Calculated properties

Task: estimate the r2SCAN+U result for FeCoF5 (Immm).
Answer: mean field temperature 318 K and Curie Weiss temperature -360 K

Task: estimate the r²SCAN result for V2Fe3Zn (P4/mmm).
Answer: mean field temperature 1840 K, Curie Weiss temperature -3480 K and magnon bandwidth 865 meV

Task: estimate the r²SCAN result for FeBa2Se3 (Pnma).
Answer: mean field temperature 116 K and Curie Weiss temperature -145 K

Q: What does r²SCAN give for MnBaGe2S6 (C2/c)?
A: The mean field temperature is 66 K, the Curie Weiss temperature is -100 K and the magnon bandwidth is 8.6 meV.

Task: estimate the r²SCAN result for T′-CuLa2O4 (I4/mmm) (remark: The state that began with all its spins parallel has lost its moments, and lies 41 meV per spin above this order in r2SCAN, which is far less than parallel spins do in the model. So its spins don't follow the model, and none of these values can be relied on).
Answer: mean field temperature 309 K, Curie Weiss temperature -331 K, magnon bandwidth 484 meV and fastest magnon speed 120 km/s

Q: What does r²SCAN give for MnCr (Pm-3m)?
A: The mean field temperature is 2220 K, the Curie Weiss temperature is -4260 K and the magnon bandwidth is 545 meV.

Task: estimate the r2SCAN+U+rVV10 result for Ca3MnI8 (R-3m).
Answer: mean field temperature 1.9 K, Curie Weiss temperature -5.6 K and magnon bandwidth 0.39 meV

Task: estimate the r²SCAN result for Fe25Ba6S27 (P-4m2).
Answer: mean field temperature 1040 K, magnon bandwidth 316 meV and spin wave stiffness 374 meV Å²

Q: What does r²SCAN give for CaCu2O3 (Pmmn)?
A: The mean field temperature is 432 K and the Curie Weiss temperature is -309 K.

Task: estimate the r²SCAN result for V2CaO4 (C2221).
Answer: mean field temperature 525 K and magnon bandwidth 216 meV

Task: estimate the r²SCAN result for In2VTi3 (P-3m1).
Answer: mean field temperature 983 K and Curie Weiss temperature 983 K

Task: estimate the r²SCAN result for patronite VS4.
Answer: mean field temperature 461 K, Curie Weiss temperature -391 K, magnon bandwidth 423 meV and fastest magnon speed 200 km/s

Task: estimate the r²SCAN result for MnZn4Te5 (Cm).
Answer: mean field temperature 132 K and Curie Weiss temperature -141 K

Task: estimate the r²SCAN result for SnPdTi2 (I4/mmm).
Answer: mean field temperature 441 K, Curie Weiss temperature 441 K and magnon bandwidth 566 meV

Task: estimate the r²SCAN result for Co2Ba4S4I5 (I4/m).
Answer: mean field temperature 629 K, Curie Weiss temperature -237 K, magnon bandwidth 253 meV, spin wave stiffness 101 meV Å² and exchange stiffness 0.08 pJ/m

Q: What does r²SCAN give for Ac3AlVS7 (P63)?
A: The mean field temperature is 476 K, the Curie Weiss temperature is -382 K, the magnon bandwidth is 95 meV and the fastest magnon speed is 44 km/s.

Task: estimate the r²SCAN result for SnY5Ge2 (I4/mcm).
Answer: mean field temperature 40 K, Curie Weiss temperature 29 K and exchange stiffness 0.40 pJ/m

Q: What does r2SCAN+U give for VKOF3 (C2/m)?
A: The mean field temperature is 6.7 K, the Curie Weiss temperature is -3.1 K, the magnon bandwidth is 4.3 meV and the fastest magnon speed is 1.4 km/s.

Q: What does r²SCAN give for GaCrTiC (P-6m2)?
A: The mean field temperature is 697 K and the Curie Weiss temperature is 696 K.

Task: estimate the r2SCAN+U result for CrMgP2O7 (P-1).
Answer: mean field temperature 19 K and Curie Weiss temperature -7.6 K

Task: estimate the r²SCAN result for Zn2Ir4Sr3 (C2/m).
Answer: mean field temperature 191 K and Curie Weiss temperature 191 K

Q: What does r²SCAN give for Pt4PdRh (Fddd)?
A: The mean field temperature is 359 K, the Curie Weiss temperature is 324 K and the magnon bandwidth is 665 meV.

Q: What does r²SCAN give for Fe2Na8O7 (P21/c)?
A: The mean field temperature is 259 K, the Curie Weiss temperature is -256 K, the magnon bandwidth is 10 meV, the fastest magnon speed is 4.1 km/s and the slowest magnon speed is 2.9 km/s.

Task: estimate the r²SCAN result for Sc4CSb2 (I4/mmm).
Answer: mean field temperature 177 K, Curie Weiss temperature 176 K and magnon bandwidth 448 meV